DFT results

At the r2SCAN+rVV10 level, CuAu-ordered CuInTe2 (space group P-4m2) shows a field gradient Vzz (Cu) of -0.42 ×10²¹ V/m², a field gradient's asymmetry (Cu) of 0.00, a quadrupole coupling size (Cu) of 2.24 MHz, a highest NQR line (Cu) of 1.12 MHz, a field gradient Vzz (In) of -1.48 ×10²¹ V/m² and a field gradient's asymmetry (In) of 0.00.

According to HSE06, the Ge_Y–Ca_Y pair in cubic yttria (space group Ia-3, cubic) has a metastable transition level above valence band (0/-1) of 4.48 eV, a metastable transition level below conduction band (0/-1) of 1.18 eV, a metastable transition level above valence band (-1/-2) of 3.41 eV and a metastable transition level below conduction band (-1/-2) of 2.24 eV.